Calculated properties

Within DFT-r2SCAN, intermetallic La4Ni2Zn3 (P2/m) is found to have a reflectance (450 nm) of 56 %, a reflectance (550 nm) of 58 %, a reflectance (633 nm) of 58 % and a reflectance (650 nm) of 58 %.

MoWSiGe3 (Cm) (2 + 2 superlattice) was studied in r2SCAN-L, where its energy of formation equals 0.01 eV per atom.

the barium strontium cadmium telluride BaSr2CdTe4 (P2/m) was studied in MACE-MPA-0 (machine-learned potential), where its lowest optical phonon at the zone centre (negative if imaginary) equals -57.09 cm⁻¹.

intermetallic Zn2Ga8Al3 (Cmmm) was studied in DFT-r2SCAN, where its electrons per atom (filled shells, Zn 3d) equals 9.9, its band centre from the Fermi level (filled shells, Zn 3d) equals -7.93 eV, its electrons per atom (filled shells, Ga 4s) equals 1.3, its band centre from the Fermi level (filled shells, Ga 4s) equals -5.74 eV, its electrons per atom (filled shells, Ga 4p) equals 2.1 and its band centre from the Fermi level (filled shells, Ga 4p) equals -3.91 eV.

Within PET-MAD-S 1.6 (machine-learned potential), the vanadium lead arsenide V12PbAs3 (Fm-3) is found to have a lowest optical phonon at the zone centre (negative if imaginary) of 116.8 cm⁻¹.

Within DFT-HSE06, the rubidium iron oxide Rb5Fe3O6 (I-42d) is found to have a calculated least direct gap of 3.38 eV.

Within DD-RSH-CAM, a Mg atom occupying a Pr lattice site (Mg_{Pr}) in Pr2(HPO3)3·H2O (P21/c) (site 4e at 0.32 0.08 0.27) (remark: further charges may be stable; 4f levels left out) is found to have a transition level above valence band (0/-1) of 2.37 eV and a transition level below conduction band (0/-1) of 7.45 eV.

Within vdW-DF3-opt2, a (100) slab of cesium aluminum telluride CsAlTe2 (I4/mcm) (13.5 Å film) is found to have a calculated band gap of 2.08 eV.

ordered Al0.5In0.5Se (P4/mmm) (1 + 1 superlattice) was studied in DFT-r2SCAN, where its density equals 5.428 g/cm³, its mean distance to the nearest neighbour equals 2.827 Å, its lattice constant a equals 4.027 Å, its lattice constant c equals 5.654 Å, its mean distance from In to its 6 nearest neighbours equals 2.841 Å and its mean distance from Al to its 6 nearest neighbours equals 2.841 Å.

Within DFT-r2SCAN, intermetallic Rh2CuZn (P4/mmm) is found to have a plasma frequency of 6.03 eV, a rms Fermi velocity of 4.90 ×10⁵ m/s, a resistivity times mean free path of 7.59 ×10⁻¹⁶ Ω m², a lowest plasma frequency of 5.89 eV, a highest plasma frequency of 6.29 eV and a resistivity times mean free path along best axis of 7.16 ×10⁻¹⁶ Ω m².

N-type conduction in lithium scandium sulfide LiScS2 (R-3m) was studied in r2SCAN+SOC, where its Seebeck coefficient at 900 K (doping 1e+18 per cm³) equals -703 μV/K, its Seebeck coefficient at 900 K (doping 1e+19 per cm³) equals -505 μV/K, its Seebeck coefficient at 900 K (doping 1e+20 per cm³) equals -309 μV/K and its Seebeck coefficient at 900 K (doping 1e+21 per cm³) equals -136 μV/K.

RbTlTeSe4 (Cm) was studied in r2SCAN+rVV10, where its hole mass (at 5° from c) equals 0.55 m_e, its hole mass (along b) equals 0.75 m_e and its hole mass (at 5° from the normal to the bc plane) equals 1.6 m_e.

Within DFT-PBEsol, the strontium indium oxide Sr3InO (Pm-3m) is found to have a density of states within about 0.2 eV of the Fermi level of 0.963 states/eV per atom, a Drude plasma energy (mean over directions) of 2.861 eV and a resistivity times mean free path, ρλ (mean over directions) of 21.95 10⁻¹⁶ Ω m².

A (10-12) slab of lithium titanium sulfide LiTi3S4 (P-3m1) was studied in DFT-r2SCAN, where its work function equals 4.06 eV.

CuIrF6 (P-1) was studied in DFT-r2SCAN, where its elastic constant (C11) equals 72.6 GPa, its elastic constant (C12) equals 17.7 GPa, its elastic constant (C13) equals 39.9 GPa, its elastic constant (C22) equals 50.3 GPa, its elastic constant (C23) equals 33.4 GPa and its elastic constant (C33) equals 89.9 GPa.

Within DFT-PBEsol, SrPd2As2P2 (Immm) is found to have an energy of formation of -0.53 eV per atom.